DFT results

Crystal, Space group, Functional, Result
CaK2I4, C2/m, r2SCAN, cell volume V 595.4 Å³; number of formula units Z 2
SnMg4O5, "Cmcm, orthorhombic", r²SCAN+rVV10, unit cell volume (40 atoms) 497.6 Å³
Ni2CoSb8, "P-1, triclinic", r2SCAN, volume of the unit cell 245.6 Å³; number of atoms in the cell 11
Rh8Fe3CoO16, "Cm, monoclinic", r²SCAN+U, unit cell volume (Z = 2) 627.8 Å³; volume per atom 11.21 Å³
AlCuMnLi, "F-43m, cubic", r2SCAN, unit cell volume 212.5 Å³; number of atoms in the cell 16
Pd2SrGe2, "I4/mmm, tetragonal", AM05, unit cell volume 196.3 Å³; number of formula units Z 2
AgBiTe2, R-3m, HSE06, conventional cell volume (hexagonal axes) 353.5 Å³; number of atoms in the cell 12; volume per atom 29.46 Å³
RhGdP, "I41md, tetragonal", PET-OMat-S (machine-learned potential), volume of the conventional unit cell (12 atoms) 230.0 Å³; volume per atom 19.17 Å³
Ca5B3O9F, "Cm, monoclinic", optB88-vdW, cell volume (36 atoms) 454.0 Å³
Rh2CuZn, C2/m, r2SCAN, cell volume V 105.4 Å³; number of atoms in the cell 8; volume per atom 13.17 Å³
C15 Mo2Zr, "Fd-3m, cubic", MS2, unit cell volume (24 atoms) 433.2 Å³
PuCu2Cl8, "P-1, triclinic", r²SCAN+U+rVV10, cell volume V 271.7 Å³; number of atoms in the cell 11
GaZn5Zr, "P4/mmm, tetragonal", HSE06, cell volume (Z = 1) 123.5 Å³
Cd2SiGeP2Bi2, "C2, monoclinic", PET-OMat-S (machine-learned potential), volume of the unit cell (16 atoms) 453.4 Å³
HgCdS2, "P3m1, trigonal", PET-OMat-S (machine-learned potential), unit cell volume 106.4 Å³; number of atoms in the cell 4
NiAgO4, "Amm2, orthorhombic", PBEsol, cell volume (Z = 2) 122.6 Å³
Cu2Ni3Ba, "P6/mmm, hexagonal", AM05, unit cell volume 89.06 Å³; number of atoms in the cell 6; volume per atom 14.84 Å³
Zn2Au2PtPd3, "I4mm, tetragonal", PET-OMat-S (machine-learned potential), conventional cell volume (Z = 2) 248.8 Å³
Ru3Mo2Ti, "P4/mmm, tetragonal", PBEsol, unit cell volume 85.82 Å³; number of atoms in the cell 6
Sc4Sr3O9, "R3, rhombohedral", PBE, cell volume V (hexagonal axes) 670.6 Å³; number of atoms in the cell 48
Ge4Se3S, R3m, r²SCAN+rVV10, volume of the unit cell (hexagonal axes) 554.2 Å³; number of formula units Z 3
CrCdTe2, "R3m, rhombohedral", PET-OMat-S (machine-learned potential), volume of the conventional unit cell (hexagonal axes) 398.2 Å³; number of atoms in the cell 12
Th2Cu2Sn, P4/mbm, r²SCAN+rVV10, unit-cell volume (Z = 2) 224.4 Å³
MnAsO4·H2O, "C2/c, monoclinic", r²SCAN+U, conventional cell volume 384.5 Å³; number of atoms in the cell 36
Al5NiPdBa, "Imm2, orthorhombic", BEEF-vdW, unit-cell volume 308.8 Å³; number of formula units Z 2
Pb4HgF10, R-3m, r2SCAN, "volume of the unit cell (hexagonal axes, 45 atoms) 750.6 Å³"
TlLiO2, "I41/amd, tetragonal", r2SCAN, conventional cell volume (16 atoms) 191.0 Å³; volume per atom 11.94 Å³
Cs4SeS4, P-43m, PBEsol, unit cell volume 330.8 Å³; number of atoms in the cell 9; volume per atom 36.76 Å³
Bi2TeSeI2, "Pmn21, orthorhombic", HSE06+D3, unit-cell volume 389.5 Å³; number of formula units Z 2
Zr4MgSc2, "Cmmm, orthorhombic", r2SCAN, volume of the conventional unit cell (Z = 2) 334.6 Å³
SnRh2Y, "P63/mmc, hexagonal", r2SCAN, volume of the conventional unit cell (Z = 2) 154.8 Å³
NiLu3, "Cmcm, orthorhombic", PBE, unit cell volume (Z = 4) 387.5 Å³; volume per atom 24.22 Å³